First-principles data

compound & functional & VBO (ZrO2 − Ga2O3) [eV] & CBO (ZrO2 − Ga2O3) [eV] & measured \\
\hline
Pca2_1 ZrO2(100)/R-3c Ga2O3(01-12) heterojunction & r2SCAN+rVV10 with HSE06 band edges & -0.41 & 0.45 & the interface of Ga2O3 with ZrO2: valence band offset = 0.3 eV (ZrO2's edge is the higher, Ga2O3 is beta phase); the interface of ZrO2 with Ga2O3 (β): conduction band offset = 1.2 eV (in size, (-201) face, ZrO2 by ALD) \\